DFT results

With PET-OMat-S (machine-learned potential), we obtain for SmScAs2 (space group R-3m) a volume of the conventional unit cell (hexagonal axes) of 282.2 Å³ and a number of atoms in the cell of 12.
Calculations on Hf2MoIn (space group P4/mmm) with WC yield a volume of the conventional unit cell (Z = 1) of 78.24 Å³ and a volume per atom of 19.56 Å³.
With DFT (r2SCAN), we obtain for trigonal strontium digermanide a volume of the conventional unit cell of 76.11 Å³ and a number of atoms in the cell of 3.
With r²SCAN-L, we obtain for Y3PdAg2 (space group P4/mmm) a volume of the conventional unit cell of 138.9 Å³ and a number of formula units Z of 1.
Calculations on TiMoReS6 (space group Cm) with r²SCAN+rVV10 yield a volume of the conventional unit cell of 325.3 Å³, a number of formula units Z of 2 and a volume per atom of 18.07 Å³.
With PET-OMat-S (machine-learned potential), we obtain for rutile CrO2 (space group P42/mnm) a volume of the conventional unit cell (6 atoms) of 59.92 Å³.
With r²SCAN+SOC, we obtain for Ba2Zn2SiAl (space group P-6m2) a volume of the conventional unit cell of 170.5 Å³ and a number of atoms in the cell of 6.
With DFT-LDA, we obtain for MoRhCu2 (space group P4/mmm) a volume of the conventional unit cell of 50.88 Å³, a number of atoms in the cell of 4 and a volume per atom of 12.72 Å³.